DFT results

r2SCAN meta-GGA run on tetragonal Nb2MoRu5B2 in P4/mbm, 99Ru Mössbauer spectrum finished: mean isomer shift against Ru metal = -0.08 mm/s
r2SCAN meta-GGA run on orthorhombic W3Ru3Pt2 in Pmmm, 99Ru Mössbauer spectrum finished: mean isomer shift against Ru metal = -0.11 mm/s
r2SCAN meta-GGA run on tetragonal Ti5Ru4Au in P4/mmm, 99Ru Mössbauer spectrum finished: mean isomer shift against Ru metal = 0.05 mm/s
r2SCAN meta-GGA run on orthorhombic La2Ru3 in Fdd2, 99Ru Mössbauer spectrum finished: mean isomer shift against Ru metal = 0.21 mm/s